formula; symmetry; case; theory; remark; result
Sc₃RuRh₂Ga₃; P6̄2m; 99Ru Mössbauer spectroscopy; r2SCAN meta-GGA; -; "ruthenium isomer shift referenced to metallic ruthenium -0.34 mm/s; Ru quadrupole coupling constant 0.56 mm/s; electric field gradient V_zz at Ru 7.18 ×10²¹ V/m²; asymmetry parameter η of the Ru EFG tensor 0.00"
Ag₂Ga₂Se₃S; C2; -; GW (G0W0@r2SCAN); -; "Z(VBM) 0.76; quasi-particle pole strength at the conduction band bottom 0.79"
CsAmSe₂; R3̄m; -; r2SCAN+rVV10; -; "magnetization 0.52 T; degree of spin polarisation at the Fermi energy 100 %"
CaMgCu₂Ga₂; P3̄m1; -; r2SCAN meta-GGA; -; "average Bader volume of Ca 14.9 Å^3; average Bader volume of Mg 5.7 Å^3; average Bader volume of Cu 20.6 Å^3; average Bader volume of Ga 23.6 Å^3"
MgZn₇SSe₇; P3m1; -; r2SCAN meta-GGA; without LO-TO splitting; highest phonon wavenumber at q = 0 (without LO–TO splitting) 340 cm-1
La₈As₃P₄; C2/m; -; r2SCAN+rVV10; -; electron count per formula unit in the interstitial region 0.22
amorphous AlBOxNy (Al:B = 56:44, O:N = 61:39); -; -; r2SCAN+rVV10; a learned potential made the glass; "density 2.681 g/cm³; elastic modulus (E) 134.403 GPa; ⟨CN_cation⟩ 3.757; avg. bond length 1.694 Å; energy of formation -2.164 eV atom⁻¹"
SrLa₂Rh₉; R3̄m; -; r2SCAN meta-GGA; -; mean atomic volume 18.1 A^3/atom
Sn(NH₃)₂F₄; P2₁/c; -; r2SCAN+rVV10; -; formation energy per atom -1.41 eV atom⁻¹
Sc5ZnIn4; P4/mmm; -; r2SCAN meta-GGA; -; "d_NN(Sc–Zn) 2.87 Å; d_NN(Sc–In) 3.08 Å"
Rh₂AuAl; P4/mmm; -; r2SCAN meta-GGA; -; D(E_F) 0.67 per eV per atom
Mg2Co2CuO5; Amm2; -; r2SCAN meta-GGA; -; formation energy per atom -1.48 eV atom⁻¹
Al₂In₂PAs₃; C2/m; +3.6% (001) biaxial strain, out-of-plane dimension fixed; CHGNet 0.3.0 (machine-learned potential); -; lowest q = 0 optical phonon frequency ν_opt (minus sign if imaginary) -196.1 cm-1
delafossite CuScO2; R-3m; -; r2SCAN meta-GGA; -; "density 4.59 g/cm³; signed distance to the hull of all other phases (positive above) 12 meV atom⁻¹; cohesive energy (E_coh) 5.99 eV atom⁻¹"
CaTaVIr₂; I4̄m2; -; r2SCAN meta-GGA; -; "L* (CIELAB colour) 73; CIE a* -1; b* 3; C*_ab 3"
Sc₂GeO₅; C2/c; -1% uniaxial deformation along [010]; r2SCAN meta-GGA; -; "maximum distance from Sc to its first-shell neighbors 2.199 Å; mean ε_trans 0.302 %"